Calculated properties

| Crystal | Symmetry | Theory | Volume of the unit cell (12 atoms) [Å³] |
|---|---|---|---|
| Mg3Rh2Ni | Cmmm, No. 65 | AM05 | 172.3 |